Simulation summary

r²SCAN run on NaAgNb2O6 (R3) finished: minimum principal piezoelectric strain coefficient for a field along the polar axis = 1.3 pC/N, maximum thickness-shear mode (TSM) coupling k² = 69.5 %, largest thin-film transverse piezoelectric coefficient e31,f = 9.21 C/m², max. harvester FoM e31,f²/ε = 79.4 GPa
PBEsol run on Na7(HPO4)2(PO4) (Pmn21) finished: minimum principal piezoelectric strain coefficient for a field along the polar axis = -10.7 pC/N, maximum thickness-shear mode (TSM) coupling k² = 14.6 %, largest thin-film transverse piezoelectric coefficient e31,f = 0.74 C/m², max. harvester FoM e31,f²/ε = 5.5 GPa
r²SCAN run on Ba3SrTi3GeO12 (P21) finished: minimum principal piezoelectric strain coefficient for a field along the polar axis = -31.2 pC/N, maximum thickness-shear mode (TSM) coupling k² = 60.4 %, largest thin-film transverse piezoelectric coefficient e31,f = 9.66 C/m², max. harvester FoM e31,f²/ε = 53.0 GPa
r²SCAN run on kappa-Ga2O3 (Pna21) finished: minimum principal piezoelectric strain coefficient for a field along the polar axis = -3.6 pC/N, maximum thickness-shear mode (TSM) coupling k² = 7.4 %, largest thin-film transverse piezoelectric coefficient e31,f = 0.85 C/m², max. harvester FoM e31,f²/ε = 4.5 GPa